DFT results

DFT (r2SCAN) gives Cd3ZnTe4 (space group P-43m) a fixed-lattice dE_VBM/dT at 300 K of 0.15 meV/K, a zero-point renormalization of the valence band maximum at fixed lattice parameters of 21 meV and a valence band edge shift at 300 K (fixed lattice) of 55 meV.
DFT (r2SCAN) predicts that Rb$_{2}$HgS$_{2}$ (space group Pbcm, #57) has a temperature coefficient of the conduction band edge at 300 K (fixed lattice) of -0.62 meV/K, a ZPR_c at fixed lattice constants of -98 meV and a CB edge energy shift ΔE$_{c}$ at 300 K excluding lattice expansion of -240 meV.
DFT (r2SCAN) gives Cu$_{2}$Ga$_{2}$Te$_{3}$Se (space group C2, #5) a fixed-lattice dE_VBM/dT at 300 K of -0.03 meV/K, a zero-point renormalization of the valence band maximum at fixed lattice parameters of 4 meV and a valence band edge shift at 300 K (fixed lattice) of -4 meV.
DFT (r2SCAN) gives wurtzite magnesium selenide (space group P6$_{3}$mc, #186) a fixed-lattice dE_VBM/dT at 300 K of 0.49 meV/K, a zero-point renormalization of the valence band maximum at fixed lattice parameters of 100 meV and a valence band edge shift at 300 K (fixed lattice) of 206 meV.
DFT (r2SCAN) gives ordered Ga$_{0.125}$Al$_{0.875}$N (space group Cm, #8) a temperature coefficient of the conduction band edge at 300 K (fixed lattice) of -0.22 meV/K, a ZPR_c at fixed lattice constants of -163 meV and a CB edge energy shift ΔE$_{c}$ at 300 K excluding lattice expansion of -194 meV.
DFT (r2SCAN) predicts that iridium triantimonide (space group Im-3, #204) has a fixed-lattice dE_VBM/dT at 300 K of 0.09 meV/K, a zero-point renormalization of the valence band maximum at fixed lattice parameters of 12 meV and a valence band edge shift at 300 K (fixed lattice) of 32 meV.
DFT (r2SCAN) gives chalcopyrite magnesium germanium phosphide a fixed-lattice dE_VBM/dT at 300 K of 0.17 meV/K, a zero-point renormalization of the valence band maximum at fixed lattice parameters of 35 meV and a valence band edge shift at 300 K (fixed lattice) of 68 meV.
DFT (r2SCAN) gives rhombohedral yttrium oxyfluoride a temperature coefficient of the conduction band edge at 300 K (fixed lattice) of -0.44 meV/K, a ZPR_c at fixed lattice constants of -358 meV and a CB edge energy shift ΔE$_{c}$ at 300 K excluding lattice expansion of -415 meV.
DFT (r2SCAN) gives olivine-type Mg$_{2}$SiSe$_{4}$ a temperature coefficient of the conduction band edge at 300 K (fixed lattice) of -0.21 meV/K, a ZPR_c at fixed lattice constants of -65 meV and a CB edge energy shift ΔE$_{c}$ at 300 K excluding lattice expansion of -102 meV.
DFT (r2SCAN) predicts that MgZn$_{2}$Te$_{3}$ (space group Cc, #9) has a fixed-lattice dE_VBM/dT at 300 K of 0.21 meV/K, a zero-point renormalization of the valence band maximum at fixed lattice parameters of 32 meV and a valence band edge shift at 300 K (fixed lattice) of 81 meV.
DFT (r2SCAN) gives CuAu-ordered GaAs$_{0.5}$P$_{0.5}$ (space group P-4m2, #115) a fixed-lattice dE_VBM/dT at 300 K of 0.13 meV/K, a zero-point renormalization of the valence band maximum at fixed lattice parameters of 24 meV and a valence band edge shift at 300 K (fixed lattice) of 50 meV.
DFT (r2SCAN) gives SrCa$_{2}$O$_{3}$ (space group P-3m1, #164) a fixed-lattice dE_VBM/dT at 300 K of 0.25 meV/K, a zero-point renormalization of the valence band maximum at fixed lattice parameters of 228 meV and a valence band edge shift at 300 K (fixed lattice) of 258 meV.